MgZnO2 [P4/mmm]
functional: rigid-ion Morse (force field)
unit cell volume: 42.33 Å³
number of atoms in the cell: 4

hexagonal Sc2Sn [#194]
functional: r2SCAN+SOC
unit cell volume: 135.2 Å³
number of formula units Z: 2

monoclinic Al4SbPAs2 [#6]
functional: DFT (PBE)
conventional cell volume (8 atoms): 194.8 Å³

orthorhombic BaAu2SnS4 [#23]
functional: HSE06 hybrid DFT
volume of the conventional unit cell: 435.8 Å³
number of atoms in the cell: 16

trigonal CsHgTlCl6 [#149]
functional: DFT (PBEsol)
volume of the unit cell (9 atoms): 309.3 Å³
volume per atom: 34.37 Å³

LaSbSe [P4/nmm]
functional: r2SCAN meta-GGA
volume of the conventional unit cell (6 atoms): 169.7 Å³
volume per atom: 28.29 Å³

tetragonal dicobalt boride [#140]
functional: SevenNet-l3i5 (machine-learned potential)
unit-cell volume: 104.5 Å³
number of formula units Z: 4
volume per atom: 8.706 Å³

rhombohedral Na2ZrMoO6 [#146]
functional: MACE-MPA-0 (machine-learned potential)
unit cell volume (hexagonal axes): 381.4 Å³
number of atoms in the cell: 30

tetragonal RuPt [#123]
functional: r2SCAN-L
cell volume (Z = 1): 29.35 Å³

trigonal Zn3SiSe [#156]
functional: rev-vdW-DF2
unit cell volume: 98.82 Å³
number of formula units Z: 1

LiSrBi [P63/mmc]
functional: r2SCAN+rVV10
conventional cell volume: 174.9 Å³
number of formula units Z: 2

tetragonal Ba2Sc2P2O [#139]
functional: DFT (PBEsol)
unit cell volume (14 atoms): 368.2 Å³